- PbO (P4/nmm): r2SCAN+rVV10 cell volume (4 atoms) 79.31 Å³